{"formula": "LaFeAl11", "sg": "C2/m", "xc": "r²SCAN", "closest Fe–Al contact distance [Å]": 2.57, "distance between nearest aluminum atoms [Å]": 2.59, "closest La–Al contact distance [Å]": 3.28}
{"formula": "Y2RhZn", "sg": "Amm2, orthorhombic", "xc": "r²SCAN", "closest Rh–Zn contact distance [Å]": 2.65, "closest Y–Zn contact distance [Å]": 2.95, "closest Y–Rh contact distance [Å]": 2.97}
{"formula": "Li8Zn2Ge3", "sg": "R-3c, rhombohedral", "xc": "r²SCAN", "distance between nearest lithium atoms [Å]": 2.43, "closest Zn–Ge contact distance [Å]": 2.52}
{"formula": "Cs3BrCl2", "sg": "P-3m1, trigonal", "xc": "r2SCAN+rVV10", "closest Cs–Cl contact distance [Å]": 3.47, "closest Cs–Br contact distance [Å]": 3.59}